First-principles data

PBEsol run on ordered La3In0.5Ga0.5 (P4/mmm, no. 123) finished: resistivity at 300 K of a square wire 8 nm wide = 136.3 μΩ cm
r2SCAN+U run on K2V5O10 (C2/m) finished: formation energy = -2.46 eV/atom
r2SCAN+rVV10 run on Li2 S4 Sn1 Sr1 (I-42m, no. 121) finished: shear modulus = 23 GPa, Young's modulus = 58.8 GPa
HSE06 run on Cd1 Cs4 P2 (C2/m, no. 12) finished: theoretical band gap = 1.07 eV
r2SCAN+D4 run on SbTe4SI3 (P21/m) finished: volume = 36.0 Å³/atom
r2SCAN+U run on Cu1 F6 V1 (P4/mmm, no. 123) finished: volume = 15.2 Å³/atom
r2SCAN run on As3 Rb2 (Fmmm, no. 69) finished: magnetic moment = 0.00 μB/atom
GW (G0W0@r2SCAN) run on orthorhombic lanthanum orthotantalate, start: r²SCAN finished: theoretical band gap = 5.36 eV
r2SCAN run on ZrHg2GeTe (P4/nmm) finished: bulk modulus = 36 GPa
WC run on K2NaInF6 (Fm-3m) finished: theoretical band gap = 5.50 eV
PBE run on Os2 Si1 Ti1 (Fm-3m, no. 225) finished: formation energy = -0.60 eV/atom
r2SCAN run on Cu1 Li1 (Pm-3m, no. 221) finished: formation energy = 0.09 eV/atom
PBEsol run on Fe1 Sc1 Si1 (Pnma, no. 62) finished: density = 5.02 g/cm³, states at Fermi level = 1.09 per eV per atom
AM05 run on Cd3ZnBr8, sheet finished: hole mass (harmonic mean over directions) = 0.862 m_e
r2SCAN run on H4 Re2 Zr1 (I41/a, no. 88) finished: density = 12.72 g/cm³, energy above competing phases = 227 meV/atom, cohesive energy = 4.35 eV/atom, states at Fermi level = 0.50 per eV per atom
r2SCAN run on EuFeC2 (Amm2) finished: density = 7.11 g/cm³, cohesive energy = 5.64 eV/atom, states at Fermi level = 0.316 per eV per atom
PBE run on alpha-molybdenum diboride finished: density of states within about 0.2 eV of the Fermi level = 0.502 states/eV per atom, mean Fermi velocity = 6.341 10⁵ m/s
r2SCAN run on Si1 Sn2 Zr5 (Cmcm, no. 63), H interstitial defect (H_i) finished: binding energy of one added H atom = 0.51 eV, volume that one added H atom takes up = -0.8 Å³, change of the cell's net moment with one H atom added = 0.00 μB
r2SCAN+rVV10 run on I6 K2 Mn1 (P21/c, no. 14) finished: density = 4.44 g/cm³, cohesive energy = 2.55 eV/atom
r2SCAN run on CaBeH4 (I41/a) finished: density = 1.58 g/cm³, energy above competing phases = 39 meV/atom, cohesive energy = 2.96 eV/atom
PBE run on pyrite-type platinum dibismuthide finished: lattice constant a = 6.832 Å, density = 12.77 g/cm³, mean distance to the nearest neighbour = 2.823 Å, shortest distance between two atoms = 2.823 Å [observed: a = 6.69 Å (α cP12), density 13.526 g/cm³ (pyrite, 298 K)]
r2SCAN run on L12 Fe3Ni finished: largest atomic moment = 2.94 μB, magnetisation = 2.29 T, size of the spin polarisation at Fermi level = 74 %, lead of parallel spins over the best other order = 110 meV per magnetic atom
r2SCAN run on zinc dibromide (P41212, no. 92) finished: magnetic moment = 0.00 μB/atom
PBE run on BeCo2O3 (Imm2) finished: largest spin moment on one atom = 2.207 μB